formula, symmetry, functional, result
PtNi3, Pmmm, DFT-PBEsol, cell volume 46.76 Å³; number of atoms in the cell 4
orthorhombic GaIn3AlN5, "Imm2, no. 44", PET-OMAD-S (machine-learned potential), cell volume 270.7 Å³; number of formula units Z 2
triclinic CaFeF6, "P-1, no. 2", r2SCAN+U, cell volume 110.3 Å³; number of formula units Z 1
trigonal CaMn2P2, "P-3m1, no. 164", DFT-r2SCAN, cell volume 97.60 Å³; number of atoms in the cell 5
orthorhombic Cd4HgS4Te, "Imm2, no. 44", DFT-r2SCAN, cell volume (20 atoms) 545.9 Å³
rhombohedral ordered CdS0.5Se0.5, "R3m, no. 160", vdW-DF-cx, cell volume (hexagonal axes) 317.6 Å³; number of atoms in the cell 12
NbSbO5, Cc, SevenNet-l3i5 (machine-learned potential), cell volume (28 atoms) 345.8 Å³
A15 Mo3Ga, -, DFT-r2SCAN, cell volume 120.6 Å³; number of formula units Z 2
orthorhombic Ba2Au3Zn2, "Cmcm, no. 63", DFT-r2SCAN, cell volume 717.6 Å³; number of atoms in the cell 28
tetragonal NaTaN2, "I-42d, no. 122", PET-MAD-S 1.6 (machine-learned potential), cell volume 252.4 Å³; number of atoms in the cell 16; volume per atom 15.78 Å³
rhombohedral Cs2Sn2S5, "R3, no. 146", r2SCAN+rVV10, cell volume (hexagonal axes) 1927 Å³; number of formula units Z 6
monoclinic CsTaOBr4, "C2, no. 5", DFT-r2SCAN, cell volume 434.7 Å³; number of formula units Z 2
TaCu, P4/mmm, DFT-PBE, cell volume (2 atoms) 30.37 Å³; volume per atom 15.19 Å³
In3Al2P3As2, Imm2, DFT-PBEsol, cell volume (20 atoms) 486.2 Å³
rhombohedral Ag3AsSe3, "R3c, no. 161", DFT-r2SCAN, cell volume (hexagonal axes) 1004 Å³; number of atoms in the cell 42
orthorhombic RuGe, "Pnma, no. 62", DFT-PBEsol, cell volume 115.8 Å³; number of formula units Z 4
hexagonal YCuAl, "P-62m, no. 189", DFT-PBEsol, cell volume 167.2 Å³; number of formula units Z 3; volume per atom 18.58 Å³
tetragonal ordered Sn0.5Si0.5P, "I-42d, no. 122", DFT-HSE06, cell volume (16 atoms) 342.9 Å³; volume per atom 21.43 Å³
Y2Ag2Te, P-6m2, HSEsol, cell volume 129.0 Å³; number of formula units Z 1; volume per atom 25.79 Å³
Ce3ZrO8, P4/mmm, MACE-MPA-0+D3(BJ) (machine-learned potential), cell volume (12 atoms) 153.4 Å³
trigonal Al3B5N8, "P3m1, no. 156", PBE+D3(BJ), cell volume (16 atoms) 160.9 Å³
tetragonal Y2Pt2In, "P4/mbm, no. 127", DFT-r2SCAN, cell volume 219.9 Å³; number of formula units Z 2; volume per atom 21.99 Å³
hexagonal NdHfAl2, "P6_3/mmc, no. 194", DFT-r2SCAN, cell volume 699.8 Å³; number of atoms in the cell 32
tetragonal AgCu2In, "P4/mmm, no. 123", DFT-PBE, cell volume 63.68 Å³; number of atoms in the cell 4
monoclinic In6BiSb2Se3, "C2/m, no. 12", PET-MAD-S 1.6 (machine-learned potential), cell volume (24 atoms) 647.5 Å³
tetragonal ordered HgTe0.5S0.5, "P-4m2, no. 115", DFT-PBE, cell volume (4 atoms) 126.7 Å³
rhombohedral AlVCl6, "R-3, no. 148", PET-OMat-S (machine-learned potential), cell volume (hexagonal axes) 515.6 Å³; number of formula units Z 3
cubic Ca6In2NF, "Fm-3m, no. 225", DFT-r2SCAN, cell volume 966.0 Å³; number of formula units Z 4; volume per atom 24.15 Å³
Na2CuAsS4, I-42m, WC, cell volume 361.0 Å³; number of formula units Z 2
orthorhombic MgCd3S3Se, "Fmmm, no. 69", DFT-r2SCAN, cell volume 1306 Å³; number of formula units Z 8
orthorhombic Y2Ni2Sn, "Immm, no. 71", AM05, cell volume 193.1 Å³; number of formula units Z 2
(ClO2)SbF6, Cmm2, r2SCAN+rVV10, cell volume 283.0 Å³; number of atoms in the cell 20; volume per atom 14.15 Å³